Simulation summary

compound  space group  method  remark  result
BaSrMgAs2  Cmc21  HSE06 with spin–orbit coupling  -  S$_a$ (undoped, 900 K) -549 μV/K; thermopower S (undoped, b direction, 900 K) -194 μV/K; S$_c$ (undoped, 900 K) 106 μV/K
SnZrTe$_4$  Cmc2$_1$, No. 36  HSE06 with spin–orbit coupling  -  S$_c$ (undoped, 300 K) 465 μV/K; S$_c$ (undoped, 600 K) 270 μV/K; S$_c$ (undoped, 900 K) 200 μV/K
BiAg$_5$Se$_4$  Immm, No. 71  HSE06 with spin–orbit coupling  -  S$_a$ (undoped, 300 K) 22 μV/K; S$_a$ (undoped, 600 K) 25 μV/K; S$_a$ (undoped, 900 K) 20 μV/K; thermopower S (undoped, b direction, 300 K) 125 μV/K; thermopower S (undoped, b direction, 600 K) 59 μV/K; thermopower S (undoped, b direction, 900 K) 34 μV/K
Ba$_3$P$_4$  Fdd2, No. 43  r²SCAN with spin–orbit coupling  The undoped crystal's own electrons and holes change the coefficient by 10 μV/K or more up to 10¹⁸ per cm³ at 600 K and up to 10¹⁹ at 900 K, and the second set's often at heavier doping and lower temperature too. Those values, of which some even have their sign reversed, hang on the gap, and on giving electrons and holes the same relaxation time. r2SCAN usually makes a gap too narrow. HSE06 gives these bands a gap of 1.09 eV  S$_a$ (undoped, 300 K) -383 μV/K; S$_a$ (undoped, 600 K) -143 μV/K; S$_a$ (undoped, 900 K) -63 μV/K; thermopower S (undoped, b direction, 600 K) -212 μV/K; thermopower S (undoped, b direction, 900 K) -297 μV/K
SnAgLaTe$_3$  P2$_1$/m, No. 11  r²SCAN with spin–orbit coupling  The undoped crystal's own electrons and holes change the coefficient by 10 μV/K or more up to 10¹⁸ per cm³ at 900 K, and the second set's often at heavier doping and lower temperature too. Those values hang on the gap, and on giving electrons and holes the same relaxation time. r2SCAN usually makes a gap too narrow. HSE06 gives these bands a gap of 1.11 eV  intrinsic Seebeck coefficient along the direction of highest electrical conductivity at 600 K 402 μV/K; intrinsic Seebeck coefficient along the direction of highest electrical conductivity at 900 K 223 μV/K; undoped Seebeck coefficient along the second-best conducting direction at 600 K 490 μV/K; undoped Seebeck coefficient along the second-best conducting direction at 900 K 329 μV/K; Seebeck coefficient α without doping (third most conductive axis, T = 600 K) -150 μV/K
Bi$_2$MgCa$_2$  Cmc2$_1$, No. 36  r²SCAN with spin–orbit coupling  The undoped crystal's own electrons and holes change the coefficient by 10 μV/K or more up to 10¹⁸ per cm³ at 300 K, up to 10¹⁹ at 600 K and up to 10¹⁹ at 900 K, and the second set's often at heavier doping and lower temperature too. Those values, of which some even have their sign reversed, hang on the gap, and on giving electrons and holes the same relaxation time. r2SCAN usually makes a gap too narrow. HSE06 gives these bands a gap of 0.20 eV  300 K thermoelectric power (TEP) without doping 61 μV/K; 600 K thermoelectric power (TEP) without doping -2 μV/K; 900 K thermoelectric power (TEP) without doping -20 μV/K
AlInO$_2$  R$\bar{3}$m, No. 166  r²SCAN with spin–orbit coupling  The undoped crystal's own electrons and holes change the coefficient by 10 μV/K or more up to 10¹⁸ per cm³ at 300 K, up to 10¹⁹ at 600 K and up to 10¹⁹ at 900 K, and the second set's often at heavier doping and lower temperature too. Those values hang on the gap, and on giving electrons and holes the same relaxation time. r2SCAN usually makes a gap too narrow. HSE06 gives these bands a gap of 0.38 eV  S$_a$ (undoped, 300 K) 347 μV/K; S$_a$ (undoped, 600 K) 168 μV/K; S$_a$ (undoped, 900 K) 100 μV/K; S$_c$ (undoped, 300 K) -577 μV/K; S$_c$ (undoped, 600 K) -421 μV/K; S$_c$ (undoped, 900 K) -366 μV/K
ZnGeSe2  P3m1  r²SCAN with spin–orbit coupling  -  S$_a$ (undoped, 600 K) -557 μV/K; S$_a$ (undoped, 900 K) -367 μV/K; S$_c$ (undoped, 600 K) 636 μV/K; S$_c$ (undoped, 900 K) 181 μV/K
Cu$_2$Sr$_2$O$_5$  Pbam, No. 55  r²SCAN with spin–orbit coupling  The undoped crystal's own electrons and holes change the coefficient by 10 μV/K or more up to 10²¹ per cm³ at 300 K, up to 10²¹ at 600 K and up to 10²¹ at 900 K, and the second set's often at heavier doping and lower temperature too. Those values, of which some even have their sign reversed, hang on the overlap, and on giving electrons and holes the same relaxation time. r2SCAN can close a real gap  300 K thermoelectric power (TEP) without doping -17 μV/K; 600 K thermoelectric power (TEP) without doping -26 μV/K; 900 K thermoelectric power (TEP) without doping -35 μV/K
AlIn$_3$Sb$_4$  I$\bar{4}$2m, No. 121  HSE06 with spin–orbit coupling  -  600 K thermoelectric power (TEP) without doping -394 μV/K; 900 K thermoelectric power (TEP) without doping -272 μV/K
Ag$_2$Li$_3$Ge$_3$  Pn$\bar{3}$m, No. 224  r²SCAN with spin–orbit coupling  The undoped crystal's own electrons and holes change the coefficient by 10 μV/K or more up to 10²¹ per cm³ at 300 K, up to 10²¹ at 600 K and up to 10²¹ at 900 K, and the second set's often at heavier doping and lower temperature too. Those values, of which some even have their sign reversed, hang on the overlap, and on giving electrons and holes the same relaxation time. r2SCAN can close a real gap. HSE06 gives these bands no gap  300 K thermoelectric power (TEP) without doping -22 μV/K; 600 K thermoelectric power (TEP) without doping -19 μV/K; 900 K thermoelectric power (TEP) without doping -19 μV/K
Sr$_3$Si$_2$P$_4$  C2/c, No. 15  r²SCAN with spin–orbit coupling  The undoped crystal's own electrons and holes change the coefficient by 10 μV/K or more up to 10¹⁸ per cm³ at 900 K, and the second set's often at heavier doping and lower temperature too. Those values hang on the gap, and on giving electrons and holes the same relaxation time. r2SCAN usually makes a gap too narrow. HSE06 gives these bands a gap of 1.56 eV  intrinsic Seebeck coefficient along the direction of highest electrical conductivity at 600 K -926 μV/K; intrinsic Seebeck coefficient along the direction of highest electrical conductivity at 900 K -658 μV/K; undoped Seebeck coefficient along the second-best conducting direction at 600 K -444 μV/K; undoped Seebeck coefficient along the second-best conducting direction at 900 K -369 μV/K; Seebeck coefficient α without doping (third most conductive axis, T = 900 K) -206 μV/K
ε-tantalum nitride  P$\bar{6}$2m, No. 189  r²SCAN with spin–orbit coupling  The undoped crystal's own electrons and holes change the coefficient by 10 μV/K or more up to 10²⁰ per cm³ at 300 K, up to 10²¹ at 600 K and up to 10²¹ at 900 K, and the second set's often at heavier doping and lower temperature too. Those values, of which some even have their sign reversed, hang on the overlap, and on giving electrons and holes the same relaxation time. r2SCAN can close a real gap. HSE06 gives these bands no gap  S$_a$ (undoped, 300 K) 0 μV/K; S$_a$ (undoped, 600 K) 0 μV/K; S$_a$ (undoped, 900 K) 0 μV/K; S$_c$ (undoped, 300 K) -3 μV/K; S$_c$ (undoped, 600 K) -6 μV/K; S$_c$ (undoped, 900 K) -9 μV/K
AgSrAs  P6$_3$/mmc, No. 194  r²SCAN with spin–orbit coupling  The undoped crystal's own electrons and holes change the coefficient by 10 μV/K or more up to 10¹⁸ per cm³ at 300 K, up to 10¹⁹ at 600 K and up to 10¹⁹ at 900 K, and the second set's often at heavier doping and lower temperature too. Those values, of which some even have their sign reversed, hang on the gap, and on giving electrons and holes the same relaxation time. r2SCAN usually makes a gap too narrow. HSE06 gives these bands a gap of 0.32 eV  S$_a$ (undoped, 300 K) -118 μV/K; S$_a$ (undoped, 600 K) -75 μV/K; S$_a$ (undoped, 900 K) -42 μV/K; S$_c$ (undoped, 300 K) -79 μV/K; S$_c$ (undoped, 600 K) -41 μV/K
Bi$_4$Ba$_8$O$_{17}$  P1, No. 1  HSE06 with spin–orbit coupling  -  intrinsic Seebeck coefficient along the direction of highest electrical conductivity at 900 K -143 μV/K; undoped Seebeck coefficient along the second-best conducting direction at 900 K -88 μV/K; Seebeck coefficient α without doping (third most conductive axis, T = 900 K) 184 μV/K
Ba$_2$Ge  Pnma, No. 62  r²SCAN with spin–orbit coupling  The undoped crystal's own electrons and holes change the coefficient by 10 μV/K or more up to 10¹⁸ per cm³ at 300 K, up to 10¹⁹ at 600 K and up to 10²⁰ at 900 K, and the second set's often at heavier doping and lower temperature too. Those values, of which some even have their sign reversed, hang on the gap, and on giving electrons and holes the same relaxation time. r2SCAN usually makes a gap too narrow. HSE06 gives these bands a gap of 0.33 eV  300 K thermoelectric power (TEP) without doping -46 μV/K; 600 K thermoelectric power (TEP) without doping -21 μV/K